Computed values

r2SCAN+rVV10 run on blue vitriol (CuSO4·5H2O) finished: stiffness matrix element C44 = 13.3 GPa, stiffness matrix element C55 = 18.5 GPa, stiffness matrix element C66 = 20.7 GPa, stiffness matrix element C14 = 1.1 GPa, stiffness matrix element C15 = -1.9 GPa, stiffness matrix element C16 = 3.9 GPa
r2SCAN run on Ba6AgZn5 (space group Cmmm) finished: stiffness matrix element C44 = 16.0 GPa, stiffness matrix element C55 = 16.5 GPa, stiffness matrix element C66 = 13.4 GPa
r2SCAN run on Ba2Rh2Ir3B4 (space group Fmmm) finished: stiffness matrix element C44 = 86.1 GPa, stiffness matrix element C55 = 78.5 GPa, stiffness matrix element C66 = 83.0 GPa
r2SCAN+U run on Li4MnTiO6 (space group C2) finished: stiffness matrix element C44 = 54.5 GPa, stiffness matrix element C55 = 59.5 GPa, stiffness matrix element C66 = 108 GPa, stiffness matrix element C15 = 22.0 GPa, stiffness matrix element C25 = -19.4 GPa, stiffness matrix element C35 = 0.5 GPa
r2SCAN run on Co2Rh3Pt4 (space group C2/m) finished: stiffness matrix element C44 = 147 GPa, stiffness matrix element C55 = 98.2 GPa, stiffness matrix element C66 = 135 GPa, stiffness matrix element C15 = 36.0 GPa, stiffness matrix element C25 = 19.4 GPa, stiffness matrix element C35 = -29.0 GPa
r2SCAN+rVV10 run on Ba3Zn2Sb2As2 (space group C2/m) finished: stiffness matrix element C11 = 72.5 GPa, stiffness matrix element C12 = 26.2 GPa, stiffness matrix element C13 = 19.7 GPa, stiffness matrix element C22 = 56.8 GPa, stiffness matrix element C23 = 33.6 GPa, stiffness matrix element C33 = 76.7 GPa
r2SCAN+rVV10 run on TlF (space group Pbcm) finished: stiffness matrix element C44 = 14.4 GPa, stiffness matrix element C55 = 10.8 GPa, stiffness matrix element C66 = 7.1 GPa
r2SCAN+U run on CaYMo2O8 (space group I-4) finished: stiffness matrix element C11 = 207 GPa, stiffness matrix element C12 = 107 GPa, stiffness matrix element C13 = 57.7 GPa, stiffness matrix element C33 = 159 GPa, stiffness matrix element C44 = 35.5 GPa, stiffness matrix element C66 = 32.0 GPa